Calculations on YSc2InN4 (space group I-4m2) with PET-OMAD-S (machine-learned potential) yield a conventional cell volume (Z = 2) of 197.4 Å³.
Calculations on SmTe3 (space group Cmcm) with r²SCAN+D4 yield a cell volume of 494.9 Å³ and a number of formula units Z of 4.
Calculations on Li3Au2I5 (space group C2221) with DFT-r2SCAN yield a unit cell volume (Z = 4) of 1380 Å³ and a volume per atom of 34.50 Å³.
Calculations on Pd3Al (space group I4/mmm, No. 139) with EAM (force field) (remark: doubtful: it relaxed to a cell whose proportions differ from the given one's by over 8%) yield a cell volume of 121.3 Å³ and a number of atoms in the cell of 8.